Calculated properties

compound, space group, case, theory, remark, result, observed
MgV3O6, P1, -, r2SCAN+U and HSE06, -, static k value 12, -
chalcopyrite InGaP2, "I-42d, #122", "point defect V(Ga), under the most favorable growth conditions for the defect", r2SCAN with HSE06 band edges, -, "E_f(q = +3, EF = E_VBM) 1.23 eV; E_f(q = +2, EF = E_VBM) 1.86 eV; E_f(q = +1, EF = E_VBM) 1.65 eV; E_f(q = 0, EF = E_VBM) 2.96 eV; E_f(q = -2, EF = E_VBM) 5.00 eV; E_f(q = -3, EF = E_VBM) 6.27 eV", -
BaCu2Ge2O7, "Pnma, #62", -, DFT (r2SCAN), -, elastic stiffness constant C44 54.5 GPa; elastic stiffness constant C55 35.0 GPa; elastic stiffness constant C66 42.9 GPa, -
BaMnAsO6, "P312, #149", -, r2SCAN+U, without LO-TO splitting, ω_max(Γ) 698 cm-1, -
Fe2SiSe, "Cmcm, #63", -, SevenNet-l3i5 (machine-learned potential), doubtful: it relaxed to a cell whose proportions differ from the given one's by over 8%, bulk modulus B 122 GPa, -
intermetallic La2Y2Mg, "C2/m, #12", -, DFT (r2SCAN), -, minimum yttrium–magnesium bond distance d_min 3.31 Å; minimum lanthanum–magnesium bond distance d_min 3.51 Å, -
TiSn2O4 (titanium tin oxide), "P42/mbc, #135", -, DFT (r2SCAN), -, average QTAIM atomic volume of Ti 6.9 Å^3; average QTAIM atomic volume of Sn 23.2 Å^3; average QTAIM atomic volume of O 13.6 Å^3, -
AlIrF6 (aluminum iridium fluoride), "R-3, #148", -, DFT (r2SCAN), -, Al root mean square displacement (1D RMSD) at 0 K 0.043 Å; Ir root mean square displacement (1D RMSD) at 0 K 0.027 Å; F root mean square displacement (1D RMSD) at 0 K 0.057 Å, -
alpha-vanadium(V) oxide, "Pmmn, #59", "point defect Li(i), under the most favorable growth conditions for the defect", r2SCAN+rVV10 with HSE06 band edges, further charges may be stable, "E_f(q = +1, EF = E_VBM) -2.21 eV; E_f(q = 0, EF = E_VBM) 0.64 eV", -
ZnSnTeO6, "P312, #149", -, DFT (r2SCAN), -, harmonic mean of the directional hole effective masses 3.402 m0, -
intermetallic Co3PtCu, "R3m, #160", at 5 gigapascals, DFT (PBEsol), -, density of electronic states g(E) within roughly 0.2 eV on either side of the Fermi level 0.924 states/eV per atom; degree of spin polarisation around EF -65.56 %; largest single-site spin moment (m_max) 1.720 μB, -
MnAsO2At, "P21/m, #11", -, r2SCAN shifted to the HSE06 gap, -, long-wavelength refractive index 2.42; high-frequency dielectric constant 5.84; n at 589 nm 2.56; Δn (long-wavelength limit) 0.079; birefringence at 589 nm 0.104; Abbe number 13, -
Ba2YMn3O8 (barium yttrium manganese oxide), "P4/mmm, #123", -, r2SCAN+U, -, minimum manganese–oxygen bond distance d_min 1.96 Å; minimum yttrium–oxygen bond distance d_min 2.41 Å; minimum barium–oxygen bond distance d_min 2.74 Å, -
Zr5Sn3S (zirconium tin sulfide), "P63/mcm, #193", -, DFT (r2SCAN), -, elongation at peak tensile stress 24 %; σ_ideal (tension ∥ c) 16.9 GPa, -
cobalt sulfarsenide, "Pmn21, #31", shear strain of +1.2% between the [010] and [001] directions, hybrid DFT (HSE06), -, calculated energy gap 0.8 eV, "unstrained CoAsS (cobaltite, Pca21): band gap = 0.5 eV"
intermetallic ScOs5Al7, "I4mm, #107", -, DFT (r2SCAN), -, mean energy for a set of vacant lattice sites 2.25 eV, -